DFT results

lanthanum zirconate (La2Zr2O7) (space group #227) by r²SCAN, harmonic => ratio of the frequencies just above and just below the lowest phonon gap in r2SCAN (1 for a gapless spectrum) 1.17, r2SCAN zero-point vibrational energy 57.6 meV per atom, vib. entropy (298 K, r2SCAN) 246 J/(mol K)
Ra2AmReO6 (space group Fm-3m) by r²SCAN => E_hull 0.0 meV per atom, E_coh 5.66 eV/atom, D(E_F) 0.23 per eV per atom, unrenormalized Sommerfeld coefficient γ_0 5.4 mJ/(mol K²), density 10.3 g cm⁻³, DFT+SOC formation energy -2.691 eV/atom
Pt3AuBi8 (space group #148) by r²SCAN+rVV10 => E_hull 7 meV per atom, E_coh 3.75 eV/atom, D(E_F) 0.34 per eV per atom, unrenormalized Sommerfeld coefficient γ_0 9.6 mJ/(mol K²), density 13.03 g cm⁻³, DFT+SOC formation energy -0.137 eV/atom
TiCoSi (space group #129), under 15 GPa pressure by PBEsol+DMFT => Sommerfeld coefficient γ 7.092 mJ/(mol K²)
wurtz-stannite Li2CdSiS4 by r²SCAN => Cv (T = 50 K) 38.4 J/(mol K), Cv (T = 100 K) 84.0 J/(mol K), Cv (T = 200 K) 144.0 J/(mol K), Cv (T = 298 K) 169.6 J/(mol K), Cv (T = 600 K) 191.2 J/(mol K), Cv (T = 1000 K) 196.0 J/(mol K)
a-Ti–W–Nb–O (20.1 at.% Ti, 6.7 at.% W, 3.7 at.% Nb and 69.5 at.% O) by r²SCAN+rVV10 (remark: a learned potential made the glass) => S_vib at room temperature 2.23 k_B per atom, zero-point energy per atom 74.5 meV per atom
rhombohedral antimony selenide (Sb2Se3) (space group #166), temperature: 300 by self-consistent phonons (a learned potential corrected by r²SCAN+D4, on DFT's structure as the potential relaxed it when warm) => vibrational entropy at 300 K by SCPH in a potential corrected to r2SCAN 220.0 J/(mol K), temperature above which the structure is dynamically stable by SCPH with a machine-learning potential corrected to r2SCAN 0.0 K, degree of anharmonicity σ at room temperature from SCPH with a machine-learned potential corrected to r2SCAN, neglecting zero-point vibrations 0.34 [experiment: Sb2Se3 (Pnma): standard entropy 50.5 cal/(mol K) (298 K)]
PdPb2 with Pt on 1 of 8 Pd sites and Zn on 2 of 16 Pb sites by r²SCAN (remark: it fails the test of stability) => relative volume of formation -6.70 %, energy of formation ΔE_f -0.208 eV/atom, formation energy relative to competing phases 0.066 eV/atom
LaY3P4 (space group #65) by r²SCAN => E_hull 21 meV per atom, E_coh 5.57 eV/atom, D(E_F) 0.06 per eV per atom, unrenormalized Sommerfeld coefficient γ_0 1.20 mJ/(mol K²), density 4.54 g cm⁻³
Ca5FeO6 (space group #12) by r²SCAN+U => vibrational entropy at 50 K 7 J/(mol K), vibrational entropy at 100 K 47 J/(mol K), vibrational entropy at 200 K 155 J/(mol K), vibrational entropy at 298 K 247 J/(mol K), vibrational entropy at 600 K 437 J/(mol K), vibrational entropy at 1000 K 586 J/(mol K)
C4H6MnN6O3 (space group P21/c) by r²SCAN+rVV10 => vibrational entropy at 50 K 36 J/(mol K), vibrational entropy at 100 K 106 J/(mol K), vibrational entropy at 200 K 232 J/(mol K), vibrational entropy at 298 K 334 J/(mol K), vibrational entropy at 600 K 558 J/(mol K), vibrational entropy at 1000 K 756 J/(mol K)
Zr4Ti2BSb2 (space group Amm2), -1% biaxial strain in the (100) plane by PBEsol+DMFT => Sommerfeld coefficient γ 5.796 mJ/(mol K²)
Na2ScTiSe4 (space group #10) by PBEsol+DMFT => Sommerfeld coefficient γ 41.304 mJ/(mol K²)
B2 TiFe by r²SCAN+DMFT at 600 K with a fixed double counting, paramagnetic => gap in the paramagnetic DMFT spectral function 0.0 eV, DFT+DMFT mass enhancement factor 1.10, Sommerfeld coefficient γ per formula unit from DMFT 0.9 mJ/(mol K²), DMFT local moment μ_loc (instantaneous) 1.584 μB, long-lived local magnetic moment (DMFT) 0.00 μB [experiment: band gap 0 eV (CsCl type, a metal, no gap), Sommerfeld coefficient 0.18 mJ/(mol K²) (CsCl type, annealed)]
Ta2Mo (space group #164) by PBEsol+DMFT => Sommerfeld coefficient γ 7.266 mJ/(mol K²)
Ca2Pd2Ge3 (space group #63) by r²SCAN => E_hull 32 meV per atom, E_coh 4.16 eV/atom, D(E_F) 0.30 per eV per atom, unrenormalized Sommerfeld coefficient γ_0 4.97 mJ/(mol K²), density 6.18 g cm⁻³
MgAg2Zn2Ga2 (space group #12) by r²SCAN => E_hull 71 meV per atom, E_coh 2.32 eV/atom, D(E_F) 0.26 per eV per atom, unrenormalized Sommerfeld coefficient γ_0 4.27 mJ/(mol K²), density 7.24 g cm⁻³
W2RuPt (space group #123) by r²SCAN => E_hull 33 meV per atom, E_coh 7.13 eV/atom, D(E_F) 0.49 per eV per atom, unrenormalized Sommerfeld coefficient γ_0 4.64 mJ/(mol K²), density 18.45 g cm⁻³, DFT+SOC formation energy -0.144 eV/atom
YPd7Sb2 (space group #139) by r²SCAN => E_hull 45 meV per atom, E_coh 4.39 eV/atom, D(E_F) 0.41 per eV per atom, unrenormalized Sommerfeld coefficient γ_0 9.6 mJ/(mol K²), density 9.69 g cm⁻³, DFT+SOC formation energy -0.592 eV/atom
CdSnPAs (space group #24) by GGA-PBEsol => wavenumber of the lowest-lying optical phonon at the Brillouin zone centre (negative if imaginary) 47.64 cm⁻¹, α_V/3 (300 K) 4.481 ppm/°C, average Grüneisen parameter at room temperature 0.547, isobaric heat capacity C_p at room temperature 93.32 J/(mol K), entropy (298.15 K) 147.20 J/(mol K)
K2FeGeO4 (space group #82) by harmonic phonons (r²SCAN+U, with PBEsol+U's Born charges) => harmonic isochoric heat capacity at 298 K from r2SCAN with a Hubbard U correction 162.4 J/(mol K)
MoSiO2 (space group P3m1) by PBEsol+DMFT => Sommerfeld coefficient γ 3.364 mJ/(mol K²)
Y3Ir2Al9 (space group Immm) by r²SCAN => E_hull 98 meV per atom, E_coh 4.93 eV/atom, D(E_F) 0.24 per eV per atom, unrenormalized Sommerfeld coefficient γ_0 7.8 mJ/(mol K²), density 5.84 g cm⁻³, DFT+SOC formation energy -0.716 eV/atom
kesterite-type CZTSe (Cu2ZnSnSe4) by r²SCAN => vibrational entropy at 50 K 44.8 J/(mol K), vibrational entropy at 100 K 119.2 J/(mol K), vibrational entropy at 200 K 232.0 J/(mol K), vibrational entropy at 298 K 306.4 J/(mol K), vibrational entropy at 600 K 442.4 J/(mol K), vibrational entropy at 1000 K 544.0 J/(mol K)